First-principles data

At the PET-OMat-S (machine-learned potential) level, ZrTi2Ta6 (C2/m) shows a volume of 18.5 Å³ per atom.

At the r2SCAN+rVV10 level, SrAl4Se7 (Pmn21, No. 31) shows a volume of 26.2 Å³ per atom.